Calculated properties

Formula; Symmetry; Functional; Result
ScMnBi2; P-3m1, #164; r²SCAN; "unit cell volume 103.8 Å³; number of formula units Z 1; volume per atom 25.96 Å³"
KHBr2; R-3m; r²SCAN; unit cell volume (hexagonal axes, 12 atoms) 437.1 Å³
Pd4Ge4SeS3; P1, #1; PET-OMat-S (machine-learned potential); "unit cell volume 216.0 Å³; number of formula units Z 1"
4H-zinc sulfide; P63mc, #186; CHGNet 0.3.0 (machine-learned potential); unit cell volume (8 atoms) 161.9 Å³
ScSe2; C2/m; BEEF-vdW; "unit cell volume 266.3 Å³; number of formula units Z 4; volume per atom 22.19 Å³"
Nb8Ga; I4/mmm, #139; GGA-PBEsol; "unit cell volume (Z = 2) 310.2 Å³; volume per atom 17.23 Å³"
C10H10O4Te2; P-1, #2; HSE06+D3; "unit cell volume 300.5 Å³; number of formula units Z 1"
Cs3KBr4; Im-3m, #229; SevenNet-l3i5 (machine-learned potential); "unit cell volume 648.3 Å³; number of atoms in the cell 16"
Mg2Hg2ZnS5; R3m; r²SCAN; "unit cell volume (hexagonal axes) 700.3 Å³; number of atoms in the cell 30"
KPdAu3C6N6; P312; r²SCAN; "unit cell volume 313.5 Å³; number of formula units Z 1; volume per atom 18.44 Å³"
(SBrF2)(BF4); P21/m, #11; r²SCAN+D4; unit cell volume (Z = 2) 276.8 Å³
La2Pd6SbP; Pmmn, #59; r²SCAN; unit cell volume (20 atoms) 413.6 Å³
zinc peroxide; Pa-3, #205; MACE-MPA-0 (machine-learned potential); unit cell volume (Z = 4) 123.2 Å³
Ba2CrS4; P21/m; r²SCAN; "unit cell volume 384.7 Å³; number of atoms in the cell 14"
WAlS4; Cmmm, #65; SOGGA; unit cell volume (12 atoms) 220.4 Å³
Na2Sr3I8; C2/m, #12; r²SCAN; "unit cell volume 1176 Å³; number of formula units Z 2"
ZrPbO4; I41/a, #88; GGA-PBEsol; "unit cell volume 289.3 Å³; number of atoms in the cell 24"
CdZnS2; Pmc21, #26; r²SCAN+D3(BJ); "unit cell volume 175.8 Å³; number of atoms in the cell 8"
Li4UO5; I4/m, #87; r²SCAN; "unit cell volume 198.6 Å³; number of atoms in the cell 20; volume per atom 9.930 Å³"
Mn2CoGa; P4122, #91; r²SCAN; "unit cell volume 209.3 Å³; number of atoms in the cell 16; volume per atom 13.08 Å³"
Fe4Co8Ga3Si; Pm-3m; r²SCAN; "unit cell volume 180.3 Å³; number of formula units Z 1"
CdBr2; P63mc; HSE06+D3; unit cell volume (6 atoms) 179.8 Å³
CdHgSTe; P3m1, #156; r²SCAN; "unit cell volume 122.3 Å³; number of formula units Z 1"
MnCoP; P-62m, #189; GGA-PBE; "unit cell volume 101.6 Å³; number of formula units Z 3; volume per atom 11.29 Å³"